{"compound": "Ca3CdN", "space_group": "#221", "method": "r2SCAN shifted to the HSE06 gap", "refractive index at long wavelengths": 5.14, "electronic permittivity": 26.4, "refractive index at 589 nm": 2.33, "onset of direct absorption at 1 per μm [eV]": 0.57, "calculated onset above band gap [eV]": 0.10, "onset of direct absorption at 10 per μm [eV]": 0.65}
{"compound": "BaBiAuTe3", "space_group": "#11", "method": "r2SCAN+rVV10 shifted to the HSE06 gap", "refractive index at long wavelengths": 3.49, "electronic permittivity": 12.2, "refractive index at 589 nm": 4.55, "birefringence at long wavelengths": 0.222, "birefringence at 589 nm": 0.652, "onset of direct absorption at 1 per μm [eV]": 1.51}
{"compound": "Fr2LiPuI6", "space_group": "#225", "method": "r2SCAN+rVV10 shifted to the HSE06 gap", "refractive index at long wavelengths": 1.88, "electronic permittivity": 3.52, "refractive index at 589 nm": 1.92, "Abbe number": 27, "onset of direct absorption at 1 per μm [eV]": 3.42, "calculated onset above band gap [eV]": 0.50}
{"compound": "Rb2NaYBr6", "space_group": "#14", "method": "r2SCAN+rVV10 shifted to the HSE06 gap", "refractive index at long wavelengths": 1.73, "electronic permittivity": 3.01, "refractive index at 589 nm": 1.77, "birefringence at long wavelengths": 0.005, "birefringence at 589 nm": 0.005, "Abbe number": 33}
{"compound": "Tl3Zn2VF9", "space_group": "P-3m1", "method": "r2SCAN+U shifted to the HSE06 gap", "refractive index at long wavelengths": 1.81, "electronic permittivity": 3.29, "refractive index at 589 nm": 1.85, "birefringence at long wavelengths": 0.000, "birefringence at 589 nm": 0.001, "onset of direct absorption at 1 per μm [eV]": 4.12}
{"compound": "Rb2Zn5As4", "space_group": "#63", "method": "r2SCAN shifted to the HSE06 gap", "refractive index at long wavelengths": 3.39, "electronic permittivity": 11.5, "refractive index at 589 nm": 4.28, "birefringence at long wavelengths": 0.093, "birefringence at 589 nm": 0.297, "onset of direct absorption at 1 per μm [eV]": 1.39}
{"compound": "Mn6O7F5", "space_group": "#5", "method": "r2SCAN+U shifted to the HSE06 gap", "refractive index at long wavelengths": 2.19, "electronic permittivity": 4.80, "refractive index at 589 nm": 2.36, "birefringence at long wavelengths": 0.321, "birefringence at 589 nm": 0.359, "onset of direct absorption at 1 per μm [eV]": 2.62}
{"compound": "K2AgFeF6", "space_group": "#148", "method": "r2SCAN+U shifted to the HSE06 gap", "refractive index at long wavelengths": 1.55, "electronic permittivity": 2.41, "refractive index at 589 nm": 1.58, "birefringence at long wavelengths": 0.007, "birefringence at 589 nm": 0.008, "Abbe number": 27}
{"compound": "YMgCuP2", "space_group": "#156", "method": "r2SCAN shifted to the HSE06 gap", "refractive index at long wavelengths": 3.33, "electronic permittivity": 11.1, "refractive index at 589 nm": 4.54, "birefringence at long wavelengths": 0.041, "birefringence at 589 nm": 0.264, "onset of direct absorption at 1 per μm [eV]": 2.13}
{"compound": "AlH3", "space_group": "#227", "method": "r2SCAN shifted to the HSE06 gap", "refractive index at long wavelengths": 1.75, "electronic permittivity": 3.07, "refractive index at 589 nm": 1.80, "Abbe number": 25, "onset of direct absorption at 1 per μm [eV]": 5.39, "calculated onset above band gap [eV]": 1.07}
{"compound": "BiSb3Te6", "space_group": "R3m", "method": "r2SCAN shifted to the HSE06 gap with spin–orbit coupling", "refractive index at long wavelengths": 6.81, "electronic permittivity": 46.4, "refractive index at 589 nm": 4.87, "birefringence at long wavelengths": 1.278, "birefringence at 589 nm": 1.638, "onset of direct absorption at 1 per μm [eV]": 0.30}
{"compound": "Rb2SrV3F12", "space_group": "C2/m", "method": "r2SCAN+U shifted to the HSE06 gap", "refractive index at long wavelengths": 1.88, "electronic permittivity": 3.54, "refractive index at 589 nm": 1.28, "birefringence at long wavelengths": 0.776, "birefringence at 589 nm": 0.578, "onset of direct absorption at 1 per μm [eV]": 1.04}